Within DFT-r2SCAN, rhombohedral Ca$_3$Ta$_4$O$_{12}$F$_2$ [R$\bar{3}$m] (remark: has imaginary modes) is found to have a total (electronic + ionic) dielectric constant of 98.

Within DFT-PBEsol, Ba2CdTe2F2 [P-4m2] is found to have a total (electronic + ionic) dielectric constant of 13.